Calculated properties

Calculations on GdAl [Pbcm] with r²SCAN yield an energy above hull of 26 meV/atom, a cohesive energy of 4.25 eV/atom, a states at Fermi level of 0.58 per eV per atom, an unenhanced Sommerfeld coefficient of 2.74 mJ/(mol K²) and a density of 6.33 g/cm³. When it is measured, the density is 6.374 g/cm³ (rhombic, X-ray density).
With r²SCAN, we obtain for YMg5Au6 [P2/m] an energy above hull of 28 meV/atom, a cohesive energy of 3.42 eV/atom, a states at Fermi level of 0.32 per eV per atom, an unenhanced Sommerfeld coefficient of 9.1 mJ/(mol K²), a density of 10.34 g/cm³ and a formation energy with spin-orbit coupling of -0.660 eV/atom.
Calculations on TaRh [P4/nmm] with r²SCAN yield a lowest optical phonon at the zone centre (negative if imaginary) of 117.6 cm⁻¹, a mean linear thermal expansion coefficient at 300 K of 7.128 10⁻⁶/K, a mean Grüneisen parameter at 300 K of 1.916, a heat capacity at constant pressure at 300 K of 49.76 J/(mol K) and an entropy at 298.15 K of 76.80 J/(mol K).
Calculations on MnFe5Co6 [Cmmm] with PBEsol+DMFT yield an electronic heat capacity coefficient γ of 145.7 mJ/(mol K²).
Calculations on Gd4Ni6Al23 [C2/m] with r²SCAN yield an energy above hull of 1 meV/atom, a cohesive energy of 4.37 eV/atom, a states at Fermi level of 0.25 per eV per atom, an unenhanced Sommerfeld coefficient of 19.5 mJ/(mol K²) and a density of 4.95 g/cm³.
Calculations on B2 ScIr [Pm-3m] with r²SCAN yield a vibrational entropy (50 K) of 5.4 J/(mol K), a vibrational entropy (100 K) of 20.0 J/(mol K), a vibrational entropy (200 K) of 45.4 J/(mol K), a vibrational entropy (298 K) of 63.2 J/(mol K), a vibrational entropy (600 K) of 96.8 J/(mol K) and a vibrational entropy (1000 K) of 122.0 J/(mol K).
Calculations on Rh2IrPd [R-3m] with r²SCAN yield an energy above hull of 39 meV/atom, a cohesive energy of 5.51 eV/atom, a states at Fermi level of 1.22 per eV per atom, an unenhanced Sommerfeld coefficient of 11.52 mJ/(mol K²), a density of 14.82 g/cm³ and a formation energy with spin-orbit coupling of 0.013 eV/atom.
Calculations on Zr4HfCrN6 [C2/m] with PBEsol+DMFT yield an electronic heat capacity coefficient γ of 37.25 mJ/(mol K²).
With PET-OMAD-S (machine-learned potential), we obtain for ordered Ge0.5Si0.5O2 [Cmmm] a lowest optical phonon at the zone centre (negative if imaginary) of 161.9 cm⁻¹, a mean linear thermal expansion coefficient at 300 K of 5.168 10⁻⁶/K, a mean Grüneisen parameter at 300 K of 1.276, a heat capacity at constant pressure at 300 K of 47.88 J/(mol K) and an entropy at 298.15 K of 34.38 J/(mol K).
With r²SCAN+rVV10, we obtain for amorphous Si71Mg29 oxide (remark: a learned potential made the glass) a vibrational entropy at 300 K of 1.76 k_B per atom and a zero-point energy of 97.4 meV/atom.
With r²SCAN+rVV10, we obtain for Hg2CdTe2S [Cmc21] a vibrational entropy (50 K) of 78.0 J/(mol K), a vibrational entropy (100 K) of 146.4 J/(mol K), a vibrational entropy (200 K) of 236.4 J/(mol K), a vibrational entropy (298 K) of 292.8 J/(mol K), a vibrational entropy (600 K) of 396.0 J/(mol K) and a vibrational entropy (1000 K) of 471.6 J/(mol K).
With PBEsol+DMFT, we obtain for TiFeIrGa [F-43m] an electronic heat capacity coefficient γ of 1.100 mJ/(mol K²).
Calculations on FeRh2S4 [P-1] (under uniaxial strain of +2% in the [001] direction, other dimensions fixed) with PBEsol+DMFT yield an electronic heat capacity coefficient γ of 22.246 mJ/(mol K²).
With PBEsol+DMFT, we obtain for Ta2Co [I4/mcm] (+1.5% uniaxial strain along [110]) an electronic heat capacity coefficient γ of 6.060 mJ/(mol K²).
With r²SCAN, we obtain for ordered Ta2.5Nb2.5Mo [C2/m] an energy above hull of 31 meV/atom, a cohesive energy of 6.98 eV/atom, a states at Fermi level of 1.12 per eV per atom, an unenhanced Sommerfeld coefficient of 15.78 mJ/(mol K²), a density of 12.3 g/cm³ and a formation energy with spin-orbit coupling of -0.054 eV/atom.
Calculations on Y2TiNbSi2 [P-4m2] with r²SCAN yield an energy above hull of 8 meV/atom, a cohesive energy of 5.50 eV/atom, a states at Fermi level of 0.52 per eV per atom, an unenhanced Sommerfeld coefficient of 7.38 mJ/(mol K²) and a density of 5.02 g/cm³.